compound  symmetry  functional  volume of the unit cell (Z = 2) [Å³]
BaInAs  P63/mmc  PET-OMAD-S (machine-learned potential)  183.8
SnGeSi<sub>4</sub>O<sub>12</sub>  C2, No. 5  DFT (PBE)  512.2